Simulation summary

When Ccce AuSn4(110) on top of Fm-3m MgO(100), fit 2 is calculated with r2SCAN+rVV10 (remark: this method failed a lab check: work of separation), the work of interfacial separation is 0.476 J m⁻².
We ran r2SCAN meta-GGA on CrWN2 (R-3m) and found that its elastic shear modulus is 187.2 GPa and its elastic modulus is 459 GPa.
We ran r2SCAN+rVV10 on La2Ru2I (P63/mmc) and found that its color coordinate L* is 72, its redness (a*) is 2, its CIELAB b* is -4 and its CIE 1976 a,b chroma is 5.
When Zr2AlGe (P21/m) is calculated with r2SCAN meta-GGA, the elastic stiffness constant C46 is 27.6 GPa.
We ran r2SCAN+rVV10 on LiInSiS4 (Imma) and found that its magnetization M is 0.00 μB/atom.
We ran HSE06 hybrid DFT on a S–S defect pair (S(O)–S(O)) in β-gallia (C2/m) and found that its pair binding energy (positive means attraction) for EF = Ev + Eg/2 is 0.00 eV, its pair binding energy (positive means attraction) for n-type limit, EF = Ec is -0.04 eV and its pair binding energy (positive means attraction) for neutral defects is -0.04 eV.
When Co3Pt2Cu2 (C2/m) is calculated with EAM (force field), the B0 is 179 GPa.
When Tb4N2Te3 (Pnna) is calculated with HSE06 hybrid DFT (remark: 4f levels left out), the calculated Eg^dir is 2.26 eV, the calculated fundamental gap including spin–orbit effects is 2.03 eV and the calculated smallest direct gap including spin–orbit coupling (SOC) is 2.17 eV.
When BaSrCa2S4 (Imma) is calculated with HSE06 hybrid DFT, the calculated Eg^dir is 3.12 eV and the calculated fundamental gap including spin–orbit effects is 3.09 eV.
When the (110) face of ordered Mg0.5Cd0.5Te (Pmn21) (terminated by MgCdTe2 over MgCdTe2, from the bulk band edges) is calculated with HSE06 hybrid DFT, the surface IP is 6.05 eV.
When MnHfO3 (R-3) is calculated with B3PW91, the magnetization M is 0.00 μB/atom.
When C8H10MnN12 (P-1) is calculated with r2SCAN+rVV10, the electron band mass is 2.20 mₑ.